{"formula": "rutile (titanium(IV) oxide)", "xc": "r²SCAN", "magnetic moment [μB/formula unit]": 0.00}
{"formula": "TaY₁₅Si₁₆", "sg": "Cmm2, #35", "xc": "r²SCAN", "total magnetic moment [μB per formula unit]": 0.00}
{"formula": "CoFeNb₁₀", "sg": "I4/mmm, #139", "xc": "HSE", "remark": "another spin order may be lower", "net magnetic moment [μB per formula unit]": 1.45}
{"formula": "NiRu", "sg": "P3m1, #156", "xc": "RPBE", "magnetic moment per formula unit [μB]": 0.20}